[r2SCAN] La₂MnNbN₅ (space group Cmc2₁): shortest Mn–N distance = 1.77 angstrom, shortest Nb–N distance = 1.88 angstrom, shortest La–N distance = 2.52 angstrom